Computed values

Within DFT-PBEsol, MgCuNiIn (F-43m) is found to have a bulk elastic modulus of 108 GPa.